## La2Sn (space group I4/mcm)
r2SCAN+rVV10 results
maximum atomic magnetic moment μ_max: 0.27 μ_B
magnetization: 0.00 T
absolute value of the spin polarization at EF: 0.0 %
energy of the lowest non-ferromagnetic order relative to the ferromagnetic state: -6 meV per magnetic atom

## xenotime-type ScAsO4
r2SCAN with independent particles and HSE06's gap, at 589 nm results
n at 589 nm: 1.92

## Ta2Nb2V2C5N (space group Pm), -1% biaxial strain in the (001) plane
LDA results
theoretical E_gap: 0.00 eV

## AlMoReO8 (space group P3m1)
LDA results
density ρ: 4.72 g cm⁻³

## KNa2PO4 (space group P-1)
HSE06 results
theoretical min. direct gap: 6.23 eV

## K2Au3Tl (space group P63/mmc, hexagonal)
PBEsol results
density ρ: 10.00 g cm⁻³
DOS at the Fermi level: 0.47 per eV per atom

## Li4SrP2 (space group R-3m, rhombohedral)
HSE06 results
theoretical E_gap: 1.65 eV

## BaAlSiH (space group P3m1, trigonal)
HSE06 results
theoretical min. direct gap: 1.66 eV
density ρ: 3.83 g cm⁻³
energy above the lowest-energy combination of other phases: -72 meV/atom

## 2H-SiC (space group P63mc), -1.6% biaxial strain in the (11-20) plane
GW (G₀W₀@PBEsol) results
theoretical minimum direct band gap: 4.878 eV
observed: unstrained SiC (cubic, F-43m): smallest direct gap 6.0 eV (300 K)

## Rb6Hg3Ge4O12 (space group P1, triclinic)
r2SCAN results
magnetic moment: 0.00 μ_B/atom

## CaSnTe2 (space group P4/mmm, tetragonal)
r2SCAN, of the electrons alone, at long wavelengths results
birefringence: 0.373
index of refraction: 4.740

## Li2CrMn2As3 (space group R-3m, rhombohedral)
r2SCAN results
energy of the lowest non-ferromagnetic order relative to the ferromagnetic state: -144 meV per magnetic atom

## KAcPo2 (space group P4/mmm, tetragonal)
r2SCAN+rVV10 results
density ρ: 7.41 g cm⁻³
cohesive energy (E_coh): 3.78 eV atom⁻¹
DOS at the Fermi level: 0.031 per eV per atom

## Na2FeGaO4 (space group R-3m, rhombohedral)
r2SCAN+U results
remark: the magnetic order is undecided
magnetic moment: 0.62 μ_B/atom

## Bi2GeTeO8 (space group P-1, triclinic)
PBEsol results
density ρ: 8.44 g cm⁻³

## Na11Hg2Cd2 (space group Cmm2, orthorhombic)
r2SCAN results
solar absorptivity of a planar surface: 17 %
plasmonic quality factor −ε1/ε2 at 555 nm: 2.94
reflectivity R(λ = 555 nm): 80 %
visible light transmittance of a film 10 nm thick: 63 %
absolute reflectance anisotropy between polarizations at 555 nm: 16 points
plasma frequency anisotropy ωp,mid/ωp,max along the principal axes: 0.56